First-principles data

When Sr₂Cu₃O₅(001) surface (Immm, #71) (terminated by Cu over O and, on the other side, terminated by SrO over CuO) is calculated with r2SCAN meta-GGA, the filled surface states above valence top is 0.16 eV and the mean tensile surface stress averaged over directions is -0.1 N/m.

When amorphous Si54Al46 oxynitride with 11% N is calculated with r2SCAN with HSE06's shift (remark: a learned potential made the glass), the theoretical Tauc gap is 6.013 eV and the refractive index at 633 nm is 1.615.

When GdRhSi(001) surface (Pnma, #62) (terminated by Gd over Si) is calculated with r2SCAN meta-GGA, the moment within spheres of topmost atoms (Gd) is 7.23 μB.

When GdCuSi2 (Cmcm) is calculated with r2SCAN meta-GGA, the electrons per atom (filled shells, Gd 5d) is 2.4, the band centre from the Fermi level (filled shells, Gd 5d) is -3.14 eV, the electrons per atom (filled shells, Gd 4f) is 7.1, the band centre from the Fermi level (filled shells, Gd 4f) is -5.45 eV, the electrons per atom (filled shells, Cu 3d) is 9.7 and the band centre from the Fermi level (filled shells, Cu 3d) is -4.13 eV.

We ran r2SCAN+rVV10 on Cs₂Rb₃AuP₂ (P6₃/mmc, #194) and found that its hole mass (in the ab plane) is 1.9 m_e and its hole mass (along c) is 0.76 m_e.

We ran r2SCAN+SOC on PbS (Pnma, #62) (remark: The undoped crystal's own electrons and holes change the coefficient by 10 μV/K or more up to 10¹⁸ per cm³ at 900 K, and the second set's often at heavier doping and lower temperature too. Those values hang on the gap, and on giving electrons and holes the same relaxation time. r2SCAN usually makes a gap too narrow. HSE06 gives these bands a gap of 1.31 eV) and found that its undoped Seebeck coefficient (a, 600 K) is -735 μV/K, its undoped Seebeck coefficient (a, 900 K) is -615 μV/K, its undoped Seebeck coefficient (b, 600 K) is 114 μV/K, its undoped Seebeck coefficient (b, 900 K) is 77 μV/K, its undoped Seebeck coefficient (c, 600 K) is 167 μV/K and its undoped Seebeck coefficient (c, 900 K) is 128 μV/K.

We ran r2SCAN+U on KCrV₂O₇ (P2/c, #13) (remark: the magnetic order is undecided) and found that its largest atomic moment is 2.38 μB, its magnetisation is 0.26 T and its lead of parallel spins over the best other order is 0.0 meV per magnetic atom.

When löllingite-type RuAs₂ is calculated with OFR2, the theoretical band gap is 0.5 eV. As measured, it has an optical gap of 0.8 eV (powder, 295 K, approximate, diffuse reflectance).

We ran r2SCAN meta-GGA on Ta₂Ir₆C (Fm-3m, #225) and found that its formation energy is -0.3 eV/atom.

When SrPb₂Te₃(11-20) surface (P-3m1, #164) (6.9 Å slab) is calculated with sX-LDA, the surface electron affinity is 4.0 eV.

When N-phase NaNbO₃ is calculated with r2SCAN meta-GGA (remark: signs depend on the cell's orientation), the second-harmonic coefficient (d33) is -19.8 pm/V, the second-harmonic coefficient (d31) is -10.1 pm/V and the second-harmonic coefficient (d22) is -3.57 pm/V.

When CsZr₃F₁₃ (P-3m1, #164) is calculated with r2SCAN meta-GGA, the bulk modulus is 45 GPa.

We ran r2SCAN+rVV10 on TlSe-type In₀.₅Ga₀.₅Se and found that its absorption of a small sphere in water (400 to 700 nm) is 6.3 μm²/μm³ and its absorption of a small sphere in water (700 to 1350 nm) is 0.33 μm²/μm³.

We ran HISS on alpha-Ti ((10-10) biaxial strain, ε = +2.4%) (remark: without LO-TO splitting) and found that its highest zone-center phonon is 191 cm-1.

When a complex of an Al-on-Zr substitution and a Ge-on-Zr substitution in monoclinic ZrO₂ (P2₁/c, #14) is calculated with HSE06 hybrid DFT (remark: the host may rearrange around Al_Zr–Ge_Zr(+1)), the transition level above valence band (+1/0) is 0.72 eV and the transition level below conduction band (+1/0) is 4.49 eV.

When Pb₂SCl₂ (P-3m1, #164) is calculated with r2SCAN+rVV10 shifted to the HSE06 gap, the theoretical onset above band gap is 0.60 eV, the onset of direct absorption at 10 per μm is 3.47 eV, the direct absorption at 589 nm is 0.00 per μm and the efficiency of an ideal solar cell 0.5 μm thick by direct absorption is 8.1 %.